Simulation summary

CsCl-type cesium fluoride [Pm3̄m] was studied in r²SCAN+rVV10, where its lowest optical vibration equals 106 cm⁻¹ and its width of negative permittivity between 30 and 330 cm⁻¹ equals 132 cm⁻¹.
LiCd2Bi [P4/mmm] was studied in r²SCAN, where its phonon-limited resistivity at 300 K along the best direction equals 11.64 μΩ cm, its ratio of the highest to the lowest resistivity by direction equals 1.61, its phonon-limited resistivity at 77 K by Ziman's formula in r2SCAN equals 3.55 μΩ cm, its rise of the phonon-limited resistivity with temperature at 300 K in r2SCAN equals 0.34 % per K, its Drude lifetime of the electrons at 300 K in r2SCAN equals 5.3 fs and its plasma energy in r2SCAN equals 7.68 eV.
BaPtSn [P213] was studied in r²SCAN, where its energy of formation equals -0.96 eV/atom.
Within PBE+D3(BJ), a two-dimensional (2D) nanosheet of Mo₂SeS₃ [Cm] (layer number N = 1) is found to have a cleavage energy of 0.52 J/m2.